Computed values

Task: estimate the DFT (PBEsol) result for ZnNiF4 in No. 82 (remark: without LO-TO splitting).
Answer: highest phonon wavenumber at q = 0 (without LO–TO splitting) 532 cm-1

Q: What does PET-OMat-S (machine-learned potential) give for CaMgTe2 in No. 123 (remark: without LO-TO splitting)?
A: The highest phonon wavenumber at q = 0 (without LO–TO splitting) is 191 cm-1.

Q: What does HSEsol give for InAsS3 in No. 36 (remark: without LO-TO splitting)?
A: The highest phonon wavenumber at q = 0 (without LO–TO splitting) is 356 cm-1.

Q: What does DFT (PBEsol) give for IrVZr in No. 74 (remark: without LO-TO splitting)?
A: The highest phonon wavenumber at q = 0 (without LO–TO splitting) is 326 cm-1.

Q: What does DFT (r2SCAN) give for In5P4Sb in No. 8 (remark: without LO-TO splitting)?
A: The highest phonon wavenumber at q = 0 (without LO–TO splitting) is 329 cm-1.

Task: estimate the DFT (r2SCAN) result for ZrHfBa2O6 in No. 225 (remark: without LO-TO splitting).
Answer: highest phonon wavenumber at q = 0 (without LO–TO splitting) 808 cm-1

Q: What does DFT (PBEsol) give for GaBN2 in No. 115 (remark: without LO-TO splitting)?
A: The highest phonon wavenumber at q = 0 (without LO–TO splitting) is 933 cm-1.

Q: What does r2SCAN+D3(BJ) give for Al3YO6 in No. 146 (remark: without LO-TO splitting)?
A: The highest phonon wavenumber at q = 0 (without LO–TO splitting) is 775 cm-1.